| Crystal | Space group | Method | Entropy of lattice vibrations at 50 K [J/(mol K)] | Entropy of lattice vibrations at 100 K [J/(mol K)] | Entropy of lattice vibrations at 200 K [J/(mol K)] | Entropy of lattice vibrations at 298 K [J/(mol K)] | Entropy of lattice vibrations at 600 K [J/(mol K)] | Entropy of lattice vibrations at 1000 K [J/(mol K)] |
|---|---|---|---|---|---|---|---|---|
| Mn1 O1 Sb1 Sm1 | P4/nmm, no. 129 | DFT (r2SCAN) | 16.4 | 46.8 | 96.0 | 130.4 | 196.4 | 246.8 |
| Pd16S7 | I-43m | DFT (r2SCAN) | 99 | 285 | 582 | 787 | 1173 | 1460 |